First-principles data

r²SCAN, harmonic, at constant volume gives BaNb2O4 [Pbcm, #57] a harmonic phonon specific heat Cph at 298 K using the r2SCAN functional of 134.4 J/(mol K).

r2SCAN meta-GGA predicts that ScAg2 [Cmcm] has an energy above the hull (EAH) of 100 meV per atom, an E_coh per atom of 3.45 eV/atom, a N(EF) of 0.51 per eV per atom, a bare linear specific-heat coefficient γb of 3.60 mJ/(mol K²) and a crystal density of 7.66 g/cc.

r2SCAN meta-GGA predicts that Ta7Co6 μ phase has a CV at 50 K of 90 J/(mol K), a CV at 100 K of 207 J/(mol K), a CV at 200 K of 285 J/(mol K), a CV at 298 K of 306 J/(mol K), a CV at 600 K of 320 J/(mol K) and a CV at 1000 K of 322 J/(mol K).

r²SCAN, quasi-harmonic to first order, at constant pressure, with the electrons' part, if any predicts that C15 yttrium dialuminide (YAl2) has a heat capacity at constant pressure at room temperature (r2SCAN) of 70.2 J/(mol K).

PBEsol+DMFT predicts that PdIrGe [P4/nmm, #129] has an electronic heat capacity coefficient of 5.061 mJ/(mol K²).

r2SCAN meta-GGA predicts that MnCoPt3 [Cmcm, #63] has an energy above the hull (EAH) of 32 meV per atom, an E_coh per atom of 5.39 eV/atom, a N(EF) of 0.54 per eV per atom, a bare linear specific-heat coefficient γb of 6.30 mJ/(mol K²), a crystal density of 16.22 g/cc and a SOC-corrected formation energy of -0.372 eV/atom.

r2SCAN meta-GGA predicts that Y2Ni5Ga4 [Fmmm, #69] has an energy above the hull (EAH) of 74 meV per atom, an E_coh per atom of 4.42 eV/atom, a N(EF) of 0.59 per eV per atom, a bare linear specific-heat coefficient γb of 15.2 mJ/(mol K²) and a crystal density of 7.22 g/cc.

r²SCAN, harmonic, at constant volume predicts that SrNb2O6 [P21/c] has a harmonic phonon specific heat Cph at 298 K using the r2SCAN functional of 171.9 J/(mol K). When SrNb2O6 (P21/c) is measured, the heat capacity is 170.2 J/(mol K) (298.15 K).

r2SCAN meta-GGA gives Ba2Sr6Ir [Fm-3m, #225] an energy above the hull (EAH) of 14 meV per atom, an E_coh per atom of 2.56 eV/atom, a N(EF) of 0.81 per eV per atom, a bare linear specific-heat coefficient γb of 17.10 mJ/(mol K²), a crystal density of 3.51 g/cc and a SOC-corrected formation energy of -0.102 eV/atom.

r²SCAN+rVV10 gives a-Ag20Ge12Si11S57 (remark: a learned potential made the glass) a vibrational entropy at 300 K of 4.01 k_B per atom and a zero-point energy (ZPE) of 40.7 meV per atom.

r2SCAN meta-GGA predicts that YUPu2N4 [P2/m, #10] has an energy above the hull (EAH) of 0.0 meV per atom, an E_coh per atom of 6.09 eV/atom, a N(EF) of 0.40 per eV per atom, a bare linear specific-heat coefficient γb of 7.60 mJ/(mol K²), a crystal density of 12.04 g/cc and a SOC-corrected formation energy of -1.707 eV/atom.

r2SCAN meta-GGA predicts that MnPt5Zn4 [P4/mmm, #123] has an energy above the hull (EAH) of 1 meV per atom, an E_coh per atom of 4.41 eV/atom, a N(EF) of 0.23 per eV per atom, a bare linear specific-heat coefficient γb of 5.5 mJ/(mol K²), a crystal density of 15.03 g/cc and a SOC-corrected formation energy of -0.626 eV/atom.

r2SCAN meta-GGA predicts that Ce3V2N6 [I4/mmm] has an energy above the hull (EAH) of 0.0 meV per atom, an E_coh per atom of 6.13 eV/atom, a N(EF) of 0.40 per eV per atom, a bare linear specific-heat coefficient γb of 10.4 mJ/(mol K²) and a crystal density of 7.11 g/cc.

r2SCAN meta-GGA gives La2RhAg [P21/m] an energy above the hull (EAH) of 0.0 meV per atom, an E_coh per atom of 4.61 eV/atom, a N(EF) of 0.71 per eV per atom, a bare linear specific-heat coefficient γb of 6.72 mJ/(mol K²) and a crystal density of 7.61 g/cc.

r²SCAN+rVV10 gives a-Si17Te70Se13 (remark: a learned potential made the glass) a vibrational entropy at 300 K of 5.46 k_B per atom and a zero-point energy (ZPE) of 25.1 meV per atom.

r²SCAN+rVV10 gives a-Ge26Se61S13 (remark: a learned potential made the glass) a vibrational entropy at 300 K of 4.65 k_B per atom and a zero-point energy (ZPE) of 30.9 meV per atom.

r2SCAN meta-GGA gives LaRhGa2 [P2_1/m, #11] an energy above the hull (EAH) of 55 meV per atom, an E_coh per atom of 4.58 eV/atom, a N(EF) of 0.51 per eV per atom, a bare linear specific-heat coefficient γb of 4.84 mJ/(mol K²) and a crystal density of 7.88 g/cc.

r2SCAN meta-GGA predicts that SrMg4In8 [I4/mmm, #139] has an energy above the hull (EAH) of 26 meV per atom, an E_coh per atom of 2.35 eV/atom, a N(EF) of 0.38 per eV per atom, a bare linear specific-heat coefficient γb of 11.6 mJ/(mol K²) and a crystal density of 5.59 g/cc.

r2SCAN meta-GGA gives Fe2RhCu [P4/mmm, #123] an energy above the hull (EAH) of 104 meV per atom, an E_coh per atom of 4.71 eV/atom, a N(EF) of 0.58 per eV per atom, a bare linear specific-heat coefficient γb of 5.52 mJ/(mol K²) and a crystal density of 9.21 g/cc.

r²SCAN+rVV10 gives NiTi4Te8 [C2/m, #12] an energy above the hull (EAH) of 37 meV per atom, an E_coh per atom of 4.18 eV/atom, a N(EF) of 0.41 per eV per atom, a bare linear specific-heat coefficient γb of 12.7 mJ/(mol K²), a crystal density of 6.64 g/cc and a SOC-corrected formation energy of -0.740 eV/atom.

r2SCAN meta-GGA gives SrVHTeO6 [P21/c] a phonon entropy at 50 K of 20 J/(mol K), a phonon entropy at 100 K of 65 J/(mol K), a phonon entropy at 200 K of 146 J/(mol K), a phonon entropy at 298 K of 211 J/(mol K), a phonon entropy at 600 K of 350 J/(mol K) and a phonon entropy at 1000 K of 466 J/(mol K).

r²SCAN+rVV10, harmonic gives TlSe-type thallium indium disulfide (TlInS2) an edge wavenumber ratio ν_high/ν_low for the first gap in the r2SCAN lattice vibration spectrum (1 in the absence of a gap) of 1.37, a r2SCAN ZPE of 27.7 meV per atom and an entropy of lattice vibrations at 298 K at the r2SCAN level of 168.0 J/(mol K).

r²SCAN+U gives Ca2CrNbO6 [P21/c] a CV at 50 K of 18 J/(mol K), a CV at 100 K of 71 J/(mol K), a CV at 200 K of 152 J/(mol K), a CV at 298 K of 192 J/(mol K), a CV at 600 K of 232 J/(mol K) and a CV at 1000 K of 243 J/(mol K).

PBEsol+DMFT gives MnRu2Al5 [I4/mmm] an electronic heat capacity coefficient of 51.496 mJ/(mol K²).